DFT results

MnFe$_3$Se$_4$F$_4$ (P3m1) by rev-vdW-DF2 (remark: another spin order may be lower) => total magnetization 11.63 μB per formula unit
Y6AgAu2Al3O15 (P-62m) by DFT (r2SCAN) => total spin moment 0.00 μB per formula unit
CsRbMn$_2$F$_8$ (cesium rubidium manganese fluoride) (P4/nmm) by PBE+U (remark: another spin order may be lower) => magnetic moment per formula unit 8.00 μB
NbMoSb (niobium molybdenum antimonide) (I4/mmm) by DFT (r2SCAN) => total magnetic moment per formula unit 0.00 μB
La$_{22}$YThOTe$_{46}$ (P1) by DFT (r2SCAN) => total magnetic moment per formula unit 0.00 μB
Cd$_4$GeS$_6$ (cadmium thiogermanate) (Cc) by r2SCAN+rVV10 => total magnetization 0.00 μB per formula unit
CaCu$_2$O$_3$ (calcium copper oxide) (Pmmn) by r2SCAN+rVV10 => total spin moment 0.00 μB per formula unit
Cu$_3$Fe intermetallic (Fm$\bar{3}$m) by AM05 (remark: another spin order may be lower) => total magnetic moment 2.82 μB per formula unit
SrTaS3 (Pma2) by r2SCAN+rVV10 => magnetic moment 0.00 μB per formula unit
GaP (gallium(III) phosphide) by r2SCAN+rVV10 => total spin moment per formula unit 0.00 μB
MnFe2Co4Ni2 (P3m1) by rVV10 (remark: doubtful; another spin order may be lower) => total magnetization 9.54 μB per formula unit
YNiCo (Imma) by DFT (PBE) (remark: other calculations of this phase find no net moment) => total spin moment per formula unit 0.88 μB
CaMgSi$_2$O$_4$(OH)$_4$ (P1) by r2SCAN+rVV10 => magnetic moment 0.00 μB/formula unit
Li$_4$Sn$_3$Se$_8$ (lithium tin selenide) (R$\bar{3}$m) by DFT (r2SCAN) => total spin moment per formula unit 0.00 μB
In2Te3 (I-4) by r2SCAN+rVV10 => total spin moment 0.00 μB per formula unit
UIn$_3$ intermetallic (Pm$\bar{3}$m) by DFT (r2SCAN) => total spin moment per formula unit 0.00 μB